Calculated properties

1. Al-Ni compound Al2Ni (I4_1/amd): PBEsol+DMFT Sommerfeld coefficient γ 2.577 mJ/(mol K²)
2. V-Ru-Pt compound VRuPt2 (P4/mmm): r²SCAN convex hull distance ΔE_hull 28 meV atom⁻¹, energy of cohesion 6.02 eV per atom, density of states at the Fermi energy 0.69 per eV per atom, γ_bare 6.52 mJ/(mol K²), D_calc 15.82 g/cm3, formation energy E_f calculated with spin–orbit coupling (SOC) -0.431 eV per atom
3. yttrium ruthenium aluminum germanide Y2RuAl4Ge2 (I4/mmm): r²SCAN convex hull distance ΔE_hull 0.0 meV atom⁻¹, energy of cohesion 4.82 eV per atom, density of states at the Fermi energy 0.37 per eV per atom, γ_bare 7.83 mJ/(mol K²), D_calc 5.11 g/cm3
4. lanthanum yttrium antimonide La3Y2Sb3 (P6_3/mcm): r2SCAN+rVV10 convex hull distance ΔE_hull 33 meV atom⁻¹, energy of cohesion 4.85 eV per atom, density of states at the Fermi energy 0.74 per eV per atom, γ_bare 14.00 mJ/(mol K²), D_calc 6.50 g/cm3, formation energy E_f calculated with spin–orbit coupling (SOC) -1.135 eV per atom
5. vanadium aluminum carbide MAX phase (V2AlC): r²SCAN convex hull distance ΔE_hull 0.0 meV atom⁻¹, energy of cohesion 5.73 eV per atom, density of states at the Fermi energy 0.59 per eV per atom, γ_bare 5.56 mJ/(mol K²), D_calc 4.95 g/cm3 [lab value: Sommerfeld coefficient 9.08 mJ/(mol K²) (MAX phase, low-temperature heat capacity), density 4.87 g/cm³ (MAX phase, single crystal, theoretical density from lattice constants)]
6. Sr2ScPt7P3 (I-4m2): r²SCAN convex hull distance ΔE_hull 0.0 meV atom⁻¹, energy of cohesion 5.54 eV per atom, density of states at the Fermi energy 0.30 per eV per atom, γ_bare 9.2 mJ/(mol K²), D_calc 12.11 g/cm3, formation energy E_f calculated with spin–orbit coupling (SOC) -1.080 eV per atom
7. Mn4Al3 (C2/m): r²SCAN convex hull distance ΔE_hull 112 meV atom⁻¹, energy of cohesion 3.56 eV per atom, density of states at the Fermi energy 0.75 per eV per atom, γ_bare 12.39 mJ/(mol K²), D_calc 4.94 g/cm3
8. BaLaPd4Sn2 (P-6m2): r²SCAN convex hull distance ΔE_hull 38 meV atom⁻¹, energy of cohesion 4.40 eV per atom, density of states at the Fermi energy 0.62 per eV per atom, γ_bare 11.68 mJ/(mol K²), D_calc 8.05 g/cm3, formation energy E_f calculated with spin–orbit coupling (SOC) -0.790 eV per atom
9. strontium indium bismuth arsenide Sr2In2Bi2As (C2/m): r2SCAN+rVV10 convex hull distance ΔE_hull 92 meV atom⁻¹, energy of cohesion 3.15 eV per atom, density of states at the Fermi energy 0.27 per eV per atom, γ_bare 4.48 mJ/(mol K²), D_calc 6.80 g/cm3, formation energy E_f calculated with spin–orbit coupling (SOC) -0.678 eV per atom
10. NiB (Cmcm): PBEsol+DMFT Sommerfeld coefficient γ 1.440 mJ/(mol K²)
11. AuSiNS (Pccn): PET-MAD, harmonic, on a structure that the potential relaxed and DFT didn't first phononic band gap edge ratio from a machine-learned interatomic potential (upper/lower, 1 when there is no gap) 1.04, zero-point vibrational energy (ZPVE) from a machine-learning interatomic potential 69.6 meV atom⁻¹, MLIP vibrational entropy S_vib at 298 K 94.4 J/(mol K)
12. Ir3Ni4 (Imm2): PBEsol+DMFT Sommerfeld coefficient γ 35.504 mJ/(mol K²)